{"compound": "Mo4W3Al", "space_group": "Pmmm, no. 47", "method": "SOGGA", "unit-cell volume (8 atoms) [Å³]": 122.3}
{"compound": "RbLuZnSe3", "space_group": "Cmcm, no. 63", "method": "r2SCAN", "unit-cell volume [Å³]": 672.0, "number of formula units Z": 4, "volume per atom [Å³]": 28.00}
{"compound": "HfTiO2", "space_group": "P-6", "method": "SevenNet-l3i5 (machine-learned potential)", "unit-cell volume [Å³]": 135.0, "number of formula units Z": 3, "volume per atom [Å³]": 11.25}
{"compound": "Ti3MoGe2", "space_group": "P4/mmm, no. 123", "method": "PBEsol", "unit-cell volume (Z = 1) [Å³]": 92.21, "volume per atom [Å³]": 15.37}
{"compound": "SnO2", "space_group": "P4_2/nmc, no. 137", "method": "optB86b-vdW", "unit-cell volume [Å³]": 69.03, "number of atoms in the cell": 6}
{"compound": "Zr2TiPd2Si3", "space_group": "Cmc2_1, no. 36", "method": "r2SCAN+rVV10", "unit-cell volume (Z = 4) [Å³]": 515.7}
{"compound": "VPtS2Se2", "space_group": "P3m1, no. 156", "method": "PBE+D3(BJ)", "unit-cell volume [Å³]": 115.0, "number of formula units Z": 1}
{"compound": "Pb2CoPuO6", "space_group": "C2/m, no. 12", "method": "r2SCAN+U", "unit-cell volume [Å³]": 280.2, "number of atoms in the cell": 20}
{"compound": "YCo2Al2", "space_group": "I4/mmm", "method": "r2SCAN", "unit-cell volume [Å³]": 161.5, "number of atoms in the cell": 10}
{"compound": "Tl3VF6", "space_group": "R-3m, no. 166", "method": "r2SCAN+U", "unit-cell volume (hexagonal axes) [Å³]": 580.2, "number of formula units Z": 3, "volume per atom [Å³]": 19.34}
{"compound": "PtAu2", "space_group": "C2/m, no. 12", "method": "HSEsol", "unit-cell volume (12 atoms) [Å³]": 194.1}
{"compound": "TaP2", "space_group": "P6/mmm", "method": "PET-MAD-S 1.6 (machine-learned potential)", "remark": "doubtful: it relaxed to a cell whose proportions differ from the given one's by over 8%", "unit-cell volume [Å³]": 44.40, "number of atoms in the cell": 3}
{"compound": "Cs2NaTlF6", "space_group": "R-3m, no. 166", "method": "r2SCAN", "unit-cell volume (hexagonal axes) [Å³]": 1141, "number of atoms in the cell": 60}
{"compound": "Sc2In2YN5", "space_group": "Imm2, no. 44", "method": "LDA", "unit-cell volume [Å³]": 242.4, "number of atoms in the cell": 20}
{"compound": "Mg6TaO8", "space_group": "Cmme, no. 67", "method": "r2SCAN", "unit-cell volume [Å³]": 1230, "number of atoms in the cell": 120, "volume per atom [Å³]": 10.25}
{"compound": "Na3As-type Na3Sb", "method": "LAK", "unit-cell volume [Å³]": 233.2, "number of formula units Z": 2}
{"compound": "hcp Co", "space_group": "P6_3/mmc, no. 194", "method": "r2SCAN", "unit-cell volume (2 atoms) [Å³]": 21.24}
{"compound": "rhombohedral perovskite CsGeI3", "method": "vdW-DF-cx", "unit-cell volume (hexagonal axes, 15 atoms) [Å³]": 615.8, "volume per atom [Å³]": 41.05}
{"compound": "Hg3ZnSeSTe2", "space_group": "Amm2, no. 38", "method": "LDA", "unit-cell volume [Å³]": 453.6, "number of atoms in the cell": 16}
{"compound": "KBa2O", "space_group": "Cmme", "method": "r2SCAN+rVV10", "unit-cell volume (16 atoms) [Å³]": 874.2}
{"compound": "PdAg3", "space_group": "P6_3/mmc, no. 194", "method": "LDA", "unit-cell volume [Å³]": 124.3, "number of atoms in the cell": 8, "volume per atom [Å³]": 15.54}
{"compound": "Fe5Co2", "space_group": "Fmmm", "method": "PBE", "unit-cell volume (28 atoms) [Å³]": 321.9, "volume per atom [Å³]": 11.50}
{"compound": "Fe4Sn2B", "space_group": "I4/mcm", "method": "r2SCAN", "unit-cell volume (28 atoms) [Å³]": 401.2}
{"compound": "Ca2In2S5", "space_group": "P-3m1", "method": "optB86b-vdW", "unit-cell volume (9 atoms) [Å³]": 225.1}